DFT results

Compound	Space group	System	Theory	Remark	Result
In₂ScLi₃O₆	C2/m	-	r2SCAN meta-GGA	-	distance to the next valence band 0.01 eV
SnIrTiLi	F4̄3m	-	r2SCAN meta-GGA	-	elastic constant C44 100.2 GPa; Poisson's ratio (Hill average) 0.296; longitudinal speed of sound in a polycrystal 5.093 km/s; transverse speed of sound in a polycrystal 2.744 km/s; elastic Debye temperature 366.0 K
Ti₃CrC₂N₂	P4mm	P dopant on a C site (PC) (next to 1 Cr and 5 Ti), substitution level 1/8	PBEsol+DMFT	-	largest lasting moment of a d shell in the paramagnet 2.402 μB; largest instantaneous moment of a d shell 2.810 μB
IrOsVMg	P4mm	-	r2SCAN meta-GGA	-	bulk modulus 204 GPa
BiPbO₂I	Cmcm	-	r2SCAN meta-GGA	-	energy above hull 0.0 meV/atom; cohesive energy 3.63 eV/atom; density 8.35 g/cm³; formation energy with spin-orbit coupling -1.074 eV/atom
Pb₃B₂O₆	C2/m	-	r2SCAN+rVV10	-	nearest neighbours (B–O) 1.38 Å; nearest neighbours (Pb–O) 2.26 Å
BaIrZnIn2	P4/mmm	-	r2SCAN meta-GGA	-	calculated band gap 0.00 eV
GaAgMg₂Te₃Se	Cc	-	r2SCAN meta-GGA	-	volume 30.5 Å³/atom
Ca₅Sb₂As₂	Cmce	-	r2SCAN+rVV10	-	electron mass (along c) 0.38 m_e; electron mass (along b) 0.53 m_e; electron mass (along a) 22 m_e
Y6RhAu5	Immm	-	r2SCAN meta-GGA	-	plasma frequency 4.66 eV; rms Fermi velocity 5.47 ×10⁵ m/s; resistivity times mean free path 13.4 ×10⁻¹⁶ Ω m²; lowest plasma frequency 4.12 eV; highest plasma frequency 5.16 eV; resistivity times mean free path along best axis 11.3 ×10⁻¹⁶ Ω m²
V3Br7Cl	P3m1	-	r2SCAN+U+rVV10	-	magnetisation 0.29 T; spin polarisation at Fermi level 100 %
Ag₅Tl₂F₁₂	P1̄	-	HSE06 hybrid DFT	-	calculated least direct gap 1.83 eV; calculated band gap with spin-orbit coupling 1.76 eV
WNb	Amm2	-	DFT (PBEsol)	-	volume 16.5 Å³/atom
InMgLa	Imma	-	r2SCAN meta-GGA	-	nearest neighbours (Mg–Mg) 2.98 Å; nearest neighbours (Mg–In) 3.05 Å; nearest neighbours (La–In) 3.50 Å
LiBr (100)/SrTiO₃ (100) junction	-	-	r2SCAN+rVV10 with HSE06 band edges	-	valence offset (film less substrate) 0.698 eV; conduction offset (film less substrate) 3.50 eV
CrZnRbF₆	P312	-	PET-OMat-S (machine-learned potential)	-	shear modulus (Hill average) 14.11 GPa; Young's modulus (Hill average) 37.23 GPa; elastic constant C11 71.68 GPa; elastic constant C12 37.05 GPa; elastic constant C13 19.92 GPa; elastic constant C33 37.16 GPa
HgPbK₂Br₆	R3	-	r2SCAN+rVV10	-	energy above hull 51 meV/atom; cohesive energy 2.70 eV/atom; density 4.62 g/cm³; formation energy with spin-orbit coupling -1.208 eV/atom
NaLi2AcP2	P-3m1	+1.6% uniaxial strain along [0001]	PET-OMat-S (machine-learned potential)	-	volume 20.6 Å³/atom
HgMgSeS	R3m	Zn at an interstitial site (Znᵢ)	a hydrogen-like model (on r2SCAN+rVV10's band mass)	a hydrogen-like estimate	defect's donor level, below the conduction-band bottom 0.01 eV; defect's deepest level, from the nearer band edge 0.04 eV
AlPdO₂	R3̄m	-	r2SCAN meta-GGA	-	net moment 0.00 μB/atom
InAg₂Ca	Fm3̄m	at p = 3 GPa	PET-MAD-S 1.6 (machine-learned potential)	-	lowest optical phonon at the zone centre (negative if imaginary) 84.25 cm⁻¹
LaRhIn	P-62m	-	r2SCAN meta-GGA	-	thermal pressure at 300 K (a) 3.8 MPa/K; thermal pressure at 300 K (b) 3.8 MPa/K; thermal pressure at 300 K (c) 3.8 MPa/K
Al₃InSb₄	P4̄3m	electrons as charge carriers	PBEsol on HSE06 bands+SOC	-	drift mobility at 300 K 690 cm²/(V s); weighted mobility at 300 K 120 cm²/(V s); diffusion coefficient at 300 K 18 cm²/s; momentum relaxation time at 300 K 120 fs; acoustic branches share of resistance to nearest 5 percent 5; conductivity mass at 300 K 0.31 m_e
Sr3Ni2	Cmmm	-	r2SCAN meta-GGA	-	net moment 0.06 μB/atom
hexagonal β-CuCNS	-	-	HSE06 hybrid DFT	-	hole mass (harmonic mean over directions) 0.757 m_e
Zn₂Ag₅Mg₂	P6̄m2	-	r2SCAN meta-GGA	-	plasma frequency 7.79 eV; rms Fermi velocity 12.1 ×10⁵ m/s; resistivity times mean free path 10.2 ×10⁻¹⁶ Ω m²; lowest plasma frequency 6.95 eV; highest plasma frequency 8.18 eV; resistivity times mean free path along best axis 9.42 ×10⁻¹⁶ Ω m²
ZnHg₂Te₃(010) surface	Cc	film thickness 20.3 Å	HSE06 hybrid DFT	-	surface electron affinity 4.30 eV
MnSO₄	Cmcm	-	r2SCAN+U shifted to the HSE06 gap	-	onset of direct absorption at 1 per μm 6.42 eV; calculated onset above band gap 0.44 eV; onset of direct absorption at 10 per μm 7.02 eV; direct absorption at 589 nm 0.00 per μm; efficiency of an ideal solar cell 0.5 μm thick by direct absorption 0.0 %
AlAuCu₂	P4/mmm	-	r2SCAN meta-GGA	-	nearest neighbours (Au–Al) 2.67 Å; nearest neighbours (Cu–Cu) 2.67 Å
Ba₇Zn₈HfC₈O₂₄F₁₆	P1	-	r2SCAN meta-GGA	-	shear modulus 24 GPa; Young's modulus 62 GPa
GaNb₂Ta	P4/mmm	-	HSE06 hybrid DFT	-	lowest optical phonon at the zone centre (negative if imaginary) 152.0 cm⁻¹
Ga₃Zn₄Ba₂Ge	C222	-	HSE03	-	density of states within about 0.4 eV of the Fermi level 0.407 states/eV per atom